Calculated properties

| crystal | symmetry | case | method | result |
|---|---|---|---|---|
| 2H-SiC | P63mc | +2.4% uniaxial strain along [0001], other dimensions held | revPBE | ΔE vs. the undeformed cell 9.516 meV per atom; σ (uniaxial, tension positive) 11.74 GPa |
| AlO₃Sc | R3c | +1.2% [11-20] uniaxial strain | MACE-MPA-0 (machine-learned potential) | ΔE vs. the undeformed cell 1.273 meV per atom; σ (uniaxial, tension positive) 3.410 GPa |
| Ni2GaAs | Pmc21 | -1% biaxial strain in the (001) plane | MACE-MPA-0 (machine-learned potential) | ΔE vs. the undeformed cell 0.988 meV per atom; mean in-plane stress σ∥ (positive = tensile) -1.137 GPa |
| NaNCO | R3m | +2.4% biaxial strain in the (0001) plane | DFT (r2SCAN) | ΔE vs. the undeformed cell 1.802 meV per atom; mean in-plane stress σ∥ (positive = tensile) 0.978 GPa |
| wurtzite TeZn | - | (0001) in-plane biaxial strain of -2.4% | Stillinger-Weber (force field) | ΔE vs. the undeformed cell 9.264 meV per atom; mean in-plane stress σ∥ (positive = tensile) -2.341 GPa |
| face-centered cubic Ir | - | +1.2% [001] uniaxial strain | MEAM (force field) | ΔE vs. the undeformed cell 2.818 meV per atom; σ (uniaxial, tension positive) 5.333 GPa |
| HgZn2S3 | P3m1 | -1% biaxial strain in the (0001) plane | PET-MAD-S 1.6 (machine-learned potential) | ΔE vs. the undeformed cell 1.556 meV per atom; mean in-plane stress σ∥ (positive = tensile) -1.183 GPa |
| trigonal Se | P3₂21 | (0001) in-plane biaxial strain of +0.5% | r2SCAN+rVV10 | ΔE vs. the undeformed cell -0.012 meV per atom; mean in-plane stress σ∥ (positive = tensile) 0.105 GPa |